Simulation summary

With rev-vdW-DF2, we obtain for tetragonal YCuSb₂ (yttrium copper antimonide) (P4/nmm, #129) an average DOS within approximately ±0.2 eV of the Fermi level of 0.303 states/eV per atom. Calculations on orthorhombic Sn₄PtIrCaSr (Amm2, #38) (+1% (001) biaxial strain) with BEEF-vdW yield an average DOS within approximately ±0.2 eV of the Fermi level of 0.408 states/eV per atom. Calculations on tetragonal CaPtLi₂ intermetallic (P4/mmm, #123) with optPBE-vdW yield an average DOS within approximately ±0.2 eV of the Fermi level of 0.323 states/eV per atom, a polycrystalline shear modulus in the Voigt-Reuss-Hill approximation of 20.23 GPa, an E_Hill of 51.60 GPa, a C11 of 75.02 GPa, a C12 of 49.67 GPa and a C13 of 16.86 GPa. With HSE12s, we obtain for a (10-10) film of Fe₂Ge (iron germanide) (~11 Å thick, outermost Fe replaced by Pt) an average DOS within approximately ±0.2 eV of the Fermi level of 0.242 states/eV per atom, a DOS spin polarization near EF of -3.03 % and a maximum atom-resolved spin moment of 3.313 μ_B.